KAlBr4 [I41/a] by r2SCAN meta-GGA => total spin moment 0.00 μB per formula unit